DFT results

Task: estimate the vdW-DF-cx result for VPd₂ (Immm).
Answer: DOS near E_F (about ±0.4 eV) 0.847 states/eV per atom

Task: estimate the r²SCAN+rVV10 and r²SCAN result for 3R-molybdenum sulfide selenide (remark: signs depend on the cell's orientation).
Answer: piezoelectric charge constant (d15) -3.6 pC/N, piezoelectric charge constant (d22) -3.5 pC/N, piezoelectric charge constant (d31) 0.1 pC/N and piezoelectric charge constant (d33) -4.2 pC/N

Task: estimate the r²SCAN result for BaPtZn (Pnma).
Answer: Ba-5d N(E_F) per eV per Ba atom 0.39, Pt-5d N(E_F) per eV per Pt atom 0.099 and Zn-3d N(E_F) per eV per Zn atom 0.004

Q: What does r²SCAN give for K₂Pa₂O₅F₂ (I4/mmm)?
A: The d_NN(Pa–O) is 2.12 Å, the d_NN(Pa–F) is 2.35 Å and the d_NN(K–F) is 2.62 Å.

Task: estimate the r²SCAN+rVV10 result for TiGeMoS₄ (P321).
Answer: V/N 19.6 Å3/atom

Task: estimate the r²SCAN result for Ca₄CeN₄ (C2/m) (at 600 K).
Answer: median free path of the heat carriers 12 nm, median phonon group velocity (heat-carrying modes) 3.3 km s⁻¹ and median lifetime of heat-carrying phonons 3.2 ps

Q: What does r²SCAN with HSE06 band edges give for a dysprosium substitutional on copper in BaCu2O2 (I41/amd, #141) (remark: further charges may be stable)?
A: The number of unpaired electrons outside 4f shells in charge state +2 is 0.00, the number of unpaired electrons outside 4f shells in charge state +1 is 1 and the number of unpaired electrons outside 4f shells in charge state 0 is 0.00.

Q: What does r²SCAN+rVV10 give for tetragonal K₂HgO₂(001) with a cubic PtSn₂(111) overlayer (remark: this method failed a lab check: work of separation)?
A: The work of interfacial separation is 0.35 J/m^2.

Task: estimate the r²SCAN+rVV10 with HSE06 band edges result for Si on Zn's site in Ag2ZnSiTe4 (I-4) (remark: further charges may be stable).
Answer: ZPL of the conduction-band-to-defect transition (initial charge state +2) 0.87 eV, relaxation energy E_rel (electron capture, initial charge +2) 0.20 eV, average phonon energy for electron capture in charge state +2 20 meV, lower bound on the HR factor for electron capture at charge +2 9.8, classical CC-diagram barrier to nonradiative electron trapping by a defect of charge +2 0.56 eV and emission maximum assuming radiative electron capture by a center of charge +2 0.67 eV

Task: estimate the r²SCAN+rVV10 shifted to the HSE06 gap result for SrCaAsI (R3m).
Answer: calculated excess of the optical onset over the energy gap 0.29 eV, E_onset (direct absorption, α = 10/μm) 2.80 eV, coefficient of direct absorption for 589 nm light 0.00 per μm and ideal solar cell efficiency for a 0.5 μm thick absorber with direct absorption only 11.8 %

Task: estimate the r²SCAN+SOC result for valence-band holes in zincblende magnesium selenide.
Answer: thermopower S with 1e+18 carriers/cm³ at 600 K 716 μV/K, thermopower S with 1e+19 carriers/cm³ at 600 K 518 μV/K, thermopower S with 1e+20 carriers/cm³ at 600 K 323 μV/K and thermopower S with 1e+21 carriers/cm³ at 600 K 154 μV/K

Task: estimate the r²SCAN result for chalcopyrite BeSnAs₂.
Answer: hydrostatic pressure coefficient of the energy gap -20.4 meV/GPa, calculated derivative of the band gap with respect to ln V 1.38 eV, calculated hydrostatic deformation potential of the lowest direct gap (dE/d ln V) 1.37 eV and modulus of hydrostatic compression 68.0 GPa

Q: What does r²SCAN give for La₄CoPt (C2/c)?
A: The La-5d N(E_F) per eV per La atom is 0.95, the La-4f N(E_F) per eV per La atom is 0.099, the Co-3d N(E_F) per eV per Co atom is 0.32 and the Pt-5d N(E_F) per eV per Pt atom is 0.17.

Q: What does r²SCAN give for the (001) face of alpha-diplatinum silicide (terminated by a half-occupied layer of Si, with 2 Pt beneath)?
A: The surface formation energy is 1.53 J/m^2.

Task: estimate the GGA-PBEsol result for MgZn4Se5 (I-4m2).
Answer: lowest optical phonon frequency at Γ (imaginary shown as negative) 45.77 cm-1

Q: What does r²SCAN+rVV10 give for amorphous TiO₂–La₂O₃ (95.8 mol% TiO₂, 4.2 mol% La₂O₃) (remark: a learned potential made the glass)?
A: The Cahill-Pohl lower limit to the thermal conductivity at 300 K is 1.2 W/m-K, the Cahill–Pohl κ_min(T → ∞) is 1.4 W/m-K, the longitudinal speed of sound is 6.24 km s⁻¹ and the S-wave velocity is 3.25 km s⁻¹.